With HSE06, we obtain for a Te interstitial in BaAl2Te4 (space group P4/nbm, No. 125) a double donor level (2+/+) above Ev of 1.23 eV, a double donor level (2+/+) below Ec of 1.02 eV, a donor level (+/0) above Ev of 1.24 eV, a donor level (+/0) below Ec of 1.02 eV, an acceptor level (0/−) above Ev of 1.73 eV and an acceptor level (0/−) below Ec of 0.52 eV.

Calculations on the Sr3Ta/a-HfO2 interface with r2SCAN with HSE06 band edges (remark: a learned potential made the glass; doubtful) yield a hole Schottky barrier of 4.569 eV.

Calculations on the (100) surface of Zr2Al3 (space group Fdd2) (9.6 Å film) with LDA yield a D(E) averaged from about 0.2 eV below to about 0.2 eV above EF of 0.747 states/eV per atom.

Calculations on Sc3IrC4 (space group Immm) with r²SCAN yield an interband ε2 averaged over 800–2500 nm of 9.2.

Calculations on CaMnF4 (space group I4/mcm, No. 140) with r2SCAN+U yield a conduction-band effective mass of 0.57 m_e.

With r²SCAN, we obtain for Sr4In2N (space group I41/amd, No. 141) a modulus of elasticity in shear of 25.5 GPa, an elastic modulus (E) of 62.1 GPa, a ν of 0.22, a D_calc of 4.69 g/cc, a bulk modulus B of 36.7 GPa and an AU of 0.14. As measured, it has a density of 4.69 g/cm³ (tetragonal, calculated from X-ray cell).

With r²SCAN, we obtain for orthorhombic distrontium germanide (space group Pnma, No. 62) (at 300 K) a phonon thermal conductivity of 1.2 W m-1 K-1, a κ_lat without phonon-isotope scattering of 1.2 W m-1 K-1, a lattice thermal conductivity at a grain size of 100 nm of 1.0 W m-1 K-1, a lattice thermal diffusivity (D_lat) of 1.0 mm²/s, a volumetric heat capacity at constant volume of 1.20 MJ/(m³ K) and a specific-heat-weighted anharmonic phonon linewidth in percent of frequency of 2.6.

With HSE06, we obtain for hafnium(IV) oxide (space group Pbcn, No. 60) a calculated bandgap of 6.42 eV. Experimentally, HfO2 (phase not stated) has a band gap of 5.8 eV (approximate).

Calculations on Cu2MoTe4 (space group I-42m, No. 121) with r2SCAN+rVV10 shifted to the HSE06 gap yield a long-wavelength index of refraction of 3.65, an optical dielectric constant of 13.3, a 589 nm refractive index of 4.04, a long-wavelength refractive-index anisotropy of 0.109, a birefringence (λ = 589 nm) of 0.123 and a photon energy at which the direct absorption coefficient reaches 1 μm⁻¹ of 1.04 eV.

With r²SCAN, we obtain for Ta4Nb2C5 (space group C2/m, No. 12) a D_calc of 12.15 g/cc, a decomposition energy ΔEd (compound minus competing phases) of 5 meV atom⁻¹, an E_coh per atom of 8.23 eV per atom and a DOS at EF of 0.33 per eV per atom.

Calculations on Pb3Zn3(TeO6)(PO4)2 (space group P321) with r²SCAN yield a Pugh's ductility index (B/G) of 2.56, a longitudinal sound velocity of 4.51 km/s, a shear wave velocity of 2.29 km/s, a Debye-averaged speed of sound of 2.56 km/s, a Debye temperature of 318 K and a lower limit of lattice thermal conductivity of 0.88 W m-1 K-1.

With r2SCAN shifted to the HSE06 gap, we obtain for Np2PuO6 (space group Immm, No. 71) a long-wavelength index of refraction of 2.37, an optical dielectric constant of 5.62, a 589 nm refractive index of 2.69, a long-wavelength refractive-index anisotropy of 0.150, a birefringence (λ = 589 nm) of 0.430 and a photon energy at which the direct absorption coefficient reaches 1 μm⁻¹ of 2.31 eV.

Calculations on Ta2RhIrSn2 (space group Pm, No. 6) with r²SCAN yield a Pugh's ductility index (B/G) of 2.37, a longitudinal sound velocity of 4.84 km/s, a shear wave velocity of 2.51 km/s, a Debye-averaged speed of sound of 2.81 km/s, a Debye temperature of 311 K and a lower limit of lattice thermal conductivity of 0.75 W m-1 K-1.

With PBEsol, we obtain for RbCdInCl6 (space group P312, No. 149) a static relative permittivity of 6.5.

Calculations on the InGaAs2(112) [zincblende (110)]/CuInSe2(110) interface, lattice match 2 with r2SCAN+rVV10 yield an ideal work of separation of 1.25 J/m^2, a distance between the closest film and substrate atoms of 2.34 angstrom and an interface dipole potential step of -0.18 eV.

Calculations on a neutral Nd vacancy in NdPd3S4 (space group Pm-3n) (32-atom cell) with PBEsol yield an average outward breathing displacement of the defect's nearest neighbours of 0.045 angstrom and a largest displacement magnitude among host-lattice atoms of 0.045 angstrom.

Calculations on an Al-on-Ca antisite in Ca3AlP3 (space group Pnma, No. 62) (site 4c at 0.27 0.25 0.29) with HSE06 yield a donor level (+/0) above Ev of 1.54 eV and a donor level (+/0) below Ec of 0.02 eV.

Calculations on BaGa2Se4 (space group Cccm) (+1.5% biaxial strain in the (010) plane) with PBEsol yield a volume of 28.7 Å^3/atom.

Calculations on RbKCuAuCl2Br4 (space group I-4m2, No. 119) with HSE06 yield a volume of 31.3 Å^3/atom.

Calculations on C12H20Ca2CuN6O22 (space group P-1, No. 2) with r2SCAN+U+rVV10 yield an average QTAIM charge of Ca of 1.67 e, an average QTAIM charge of Cu of 1.23 e, an average QTAIM charge of C of 0.98 e, an average QTAIM charge of O of -1.08 e, an average QTAIM charge of N of -0.57 e and an average QTAIM charge of H of 0.54 e.

Calculations on melt-quenched amorphous Si–Zr–O–N (34 at.% Si, 5.1 at.% Zr, 26.2 at.% O and 34.7 at.% N) with r2SCAN+rVV10 (remark: a learned potential made the glass) yield a material density of 3.24 g/cc.

With HSE06, we obtain for Ba2YMoO6 (space group I4/mmm, No. 139) a calculated min. direct gap of 1.22 eV.

With r²SCAN, we obtain for Sr2GaSi (space group Amm2, No. 38) an interband imaginary permittivity ε″ at 0.5 eV of 1.8, an interband imaginary permittivity ε″ at 0.75 eV of 6.2, an interband imaginary permittivity ε″ at 1 eV of 7.7, an interband imaginary permittivity ε″ at 1.25 eV of 11, an interband imaginary permittivity ε″ at 1.5 eV of 12 and an interband imaginary permittivity ε″ at 2 eV of 16.

Calculations on TiTaTe4 (space group P-3m1) with r2SCAN+rVV10 yield a DOS at the Fermi level of 0.60 per eV per atom.

Calculations on As on Te's site in In2TeSe4 (space group I4/m) (in the growth that favours it most) with r2SCAN+rVV10 with HSE06 band edges yield a formation energy (EF = Eg/2) of 1.05 eV.

With GFN1-xTB (tight binding), we obtain for B2NP (space group I-42d, No. 122) (-2% uniaxial strain along [100]) a strain energy of 4.349 meV atom⁻¹ and a σ (uniaxial, tension positive) of -7.980 GPa.

With r2SCAN+rVV10 with HSE06 band edges, we obtain for monolayer GaSe on TaS2 (remark: this method failed a lab check: a barrier's change between two contacts, against spectra) an electron Schottky barrier of 2.428 eV and a hole Schottky barrier of 0.56 eV.

With r2SCAN shifted to the HSE06 gap + SOC, we obtain for NaPbBiS3 (space group P21/m, No. 11) a refractive index n for 589 nm light polarised at 12° to the c axis of 4.15, an index of refraction at 589 nm along a principal axis tilted 12° from a of 4.29 and a nb(589 nm) of 4.36.

With r²SCAN, we obtain for SrLa8Co2 (space group C2/m) a volume of 33.3 Å^3/atom.

Calculations on MoTe2O7 (space group P21/c, No. 14) with HSE06 yield a BTE-calculated a-axis lattice thermal conductivity κL at room temperature at the HSE06 level of 1.26 W m-1 K-1, a lattice thermal conductivity κb at room temperature from HSE06 BTE calculations of 1.22 W m-1 K-1, a c-axis lattice thermal conductivity at room temperature from the Boltzmann transport equation with HSE06 of 1.49 W m-1 K-1, a phonon mean free path at which the normalized cumulative κL reaches 0.5 (BTE with HSE06, T = 300 K) of 23.3 nm, a mean phonon thermal conductivity κph at room temperature for isotopically pure material (Boltzmann transport, HSE06) of 1.34 W m-1 K-1 and a 4-phonon scattering normalised by total scattering for heat-transporting modes at room temperature (phonon Boltzmann equation, HSE06 hybrid DFT) of 13.3 %.

Calculations on Ba2YMn2F11 (space group P32, No. 145) with r2SCAN+U yield a conduction-band effective mass of 0.61 m_e.

With r²SCAN, we obtain for Nb5VRh2 (space group P-4m2, No. 115) an orbital-resolved DOS at EF for Nb 4d (eV⁻¹ per Nb atom) of 0.48, an orbital-resolved DOS at EF for V 3d (eV⁻¹ per V atom) of 1.01 and an orbital-resolved DOS at EF for Rh 4d (eV⁻¹ per Rh atom) of 0.36.